Within DFT-r2SCAN, La₂Co₃ intermetallic [Cmce] is found to have a net magnetic moment of 0.48 μB per atom. Zr2CoAl3 [P63/mmc] was studied in DFT-r2SCAN, where its density equals 5.37 g/cm³, its energy above competing phases equals 3 meV/atom, its cohesive energy equals 5.04 eV/atom and its states at Fermi level equals 0.41 per eV per atom. NiW₂ intermetallic [Fm3̄m] (lattice fixed to that of NiCu₂) was studied in MACE-MPA-0 (machine-learned potential), where its elastic constant C11 equals 451.3 GPa, its elastic constant C12 equals 348.9 GPa and its elastic constant C44 equals -60.78 GPa. Within DFT-PBEsol, TiW₂ intermetallic [P3̄m1] is found to have a resistivity times mean free path, ρλ (mean over directions) of 6.668 10⁻¹⁶ Ω m², a resistivity times mean free path, ρλ (in the basal plane) of 6.426 10⁻¹⁶ Ω m², a resistivity times mean free path, ρλ (along c) of 7.213 10⁻¹⁶ Ω m², a Poisson's ratio (Hill average) of 0.339, a longitudinal speed of sound in a polycrystal of 4.939 km/s and a transverse speed of sound in a polycrystal of 2.437 km/s. Within r2SCAN+rVV10, GeSi₃O₈ [C2/m] is found to have a calculated widest gap near the Fermi level of 4.978 eV and a calculated gap between filled and empty levels of 4.978 eV. Within r2SCAN+rVV10, Ga(NH₂)F₂ [Imm2] is found to have a net magnetic moment of 0.00 μB per atom. the sodium indium phosphide NaInP₂ [P2₁] was studied in r2SCAN+rVV10, where its formation energy equals -0.34 eV per atom. Na5LiBi2 [P4/nmm] was studied in r2SCAN+rVV10, where its calculated least direct gap equals 0.40 eV. GdNbN₂S [P3m1] was studied in DFT-PBE, where its largest atomic moment equals 6.74 μB, its magnetisation equals 0.00 T and its lead of parallel spins over the best other order equals -7 meV per magnetic atom. NbOBr₂ [Imm2] was studied in an independent-particle absorption spectrum (r2SCAN+D4, shifted to HSE06's gap), where its electronic permittivity by independent particles equals 5.15 and its calculated height of the onset of absorption above the band gap equals 0.38 eV. Within r2SCAN+rVV10, NaSrBi intermetallic [F4̄3m] is found to have a volume of 38.3 Å³ per atom. Within PET-MAD, by classical dynamics, the potassium lead bismuth fluoride KPbBiF₆ [Cmcm] (element: F, temperature: 800, vacancies: 0) is found to have a log10 of F's tracer diffusion coefficient (or its upper limit) at 800 K in the perfect crystal, in dynamics under a universal potential of -4.89 cm²/s, a log10 of F's ionic conductivity (or its upper limit) at 800 K in the perfect crystal, in dynamics under a universal potential of 0.16 S/cm and an activation energy of F's diffusion in the perfect crystal, in dynamics under a universal potential of 0.24 eV. the magnesium titanium oxide MgTiO₃ [P4mm] (at 2.5 GPa) was studied in DFT-HSE06, where its calculated band gap equals 4.69 eV. In the lab, MgTiO3 (R-3) at ambient pressure shows a band gap of 3.7 eV (298 K). Within the Bethe-Salpeter equation (on r2SCAN's bands, from G0W0's gap), Li2GeSiO5 [Cm] (gap: G0W0) is found to have a calculated photon energy of the first bright exciton (counted from G0W0's gap) of 6.06 eV. Sr₂NH [R3̄m] (+2.4% strain applied along the [112̄0] axis) was studied in PBEsol on HSE06 bands+SOC, where its electron mobility at 300 K (mean over directions) equals 61.60 cm²/(V s), its electron mobility at 300 K (along the stress) equals 73.15 cm²/(V s) and its electron mobility at 300 K (across the stress, on average) equals 55.83 cm²/(V s). Within r2SCANh, the copper cobalt oxide Cu₂CoO₄ [P1̄] is found to have a volume of 10.3 Å³ per atom. Within DFT-PBE, LaCo2Ga [Pmma] is found to have a density of 7.54 g/cm³, an energy above competing phases of 38 meV/atom, a cohesive energy of 4.53 eV/atom and a states at Fermi level of 1.49 per eV per atom. Within DFT-PBE, rhombohedral BiAlO₃ is found to have a density of 8.24 g/cm³, an energy above competing phases of 61 meV/atom and a cohesive energy of 5.11 eV/atom. Measurements on it find a density of 8.201 g/cm³ (perovskite, from unit-cell volume). Si [C2/m] was studied in DFT-PBE (remark: doubtful: the gap is so narrow that the bands may be inverted), where its hole mass (harmonic mean over directions) equals 0.241 m_e. In the lab, Si (phase not stated) shows a hole mass of 0.16 m_e (smallest effective mass). ScB₃O₆ [Ibam] was studied in r2SCAN+rVV10, where its static dielectric constant equals 10.1. cubic CdS [F4̄3m] was studied in DFT-r2SCAN, where its mean electron effective mass equals 0.15 electron masses. Measurements on CdS (wurtzite, P63mc) find an electron mass of 0.21 m_e (300 K). GeSi₅N₈ [Pm] was studied in DFT-PBE, where its mean distance from Si to its 4 nearest neighbours equals 1.753 Å. A (100)-oriented film of magnesium zinc oxide Mg₃ZnO₄ (film thickness ~8 Å) was studied in DFT-PBE, where its calculated band gap equals 2.31 eV. Within EAM (force field), gamma-TiAl [P4/mmm] (at 5 GPa) is found to have a lowest optical phonon at the zone centre (negative if imaginary) of 194.4 cm⁻¹.